Computed values

* rock-salt SnAs (space group Fm-3m): GGA-PBEsol mass density 6.914 g/cc, average nearest-neighbor distance ⟨dNN⟩ 2.854 Å, cell parameter a 5.708 Å, mean As-site bond distance (CN = 6) 2.854 Å; vs experiment: a = 5.7 Å (rock salt)
* LiSi5BO12 (space group Cc): r²SCAN optical dielectric constant calculated with r2SCAN 1.80